Task: estimate the r2SCAN+rVV10 result for NpPdSrSe3 (space group P21/m, monoclinic).
Answer: abs(m_spin) on Np (SOC) 3.25 μB and net spin moment μS from a spin-orbit calculation 3.31 μB per formula unit

Task: estimate the r2SCAN+rVV10 result for ZrPuRb2Te4 (space group P2/m, monoclinic).
Answer: abs(m_spin) on Pu (SOC) 4.89 μB, abs(m_spin) on Zr (SOC) 0.49 μB and net spin moment μS from a spin-orbit calculation 5.85 μB per formula unit

Q: What does r²SCAN give for PtRuCoTa (space group Pmmm, orthorhombic)?
A: The abs(m_spin) on Co (SOC) is 1.58 μB.

Q: What does r2SCAN+rVV10 give for PuCaKBr6 (space group P-31c, trigonal)?
A: The abs(m_spin) on Pu (SOC) is 4.64 μB.

Q: What does r2SCAN+rVV10 give for CaCm2Te4 (space group P2/m, monoclinic)?
A: The Cm spin moment magnitude (with SOC) is 6.67 μB.

Task: estimate the r²SCAN result for U2Al3C4 (space group P63/mmc).
Answer: abs(m_spin) on U (SOC) 1.37 μB

Q: What does r²SCAN give for MnSb3 (space group Pnma, orthorhombic)?
A: The abs(m_spin) on Mn (SOC) is 3.86 μB and the net spin moment μS from a spin-orbit calculation is 3.67 μB per formula unit.

Task: estimate the r2SCAN+U result for FeCu2SbO6 (space group P1, triclinic).
Answer: abs(m_spin) on Cu (SOC) 0.65 μB and abs(m_spin) on Fe (SOC) 3.93 μB

Task: estimate the r²SCAN result for VTaSi (space group P-62m, hexagonal).
Answer: abs(m_spin) on V (SOC) 1.16 μB and net spin moment μS from a spin-orbit calculation 1.24 μB per formula unit

Q: What does r2SCAN+U give for NiSbO9P2 (space group Pnma, orthorhombic)?
A: The abs(m_spin) on Ni (SOC) is 1.11 μB.

Q: What does r2SCAN+rVV10 give for YbKFr2Cl6 (space group Fm-3m, cubic)?
A: The abs(m_spin) on Yb (SOC) is 0.82 μB and the net spin moment μS from a spin-orbit calculation is 0.91 μB per formula unit.

Task: estimate the r2SCAN+U result for PtCuLa2O6 (space group P21/m, monoclinic).
Answer: abs(m_spin) on Cu (SOC) 0.61 μB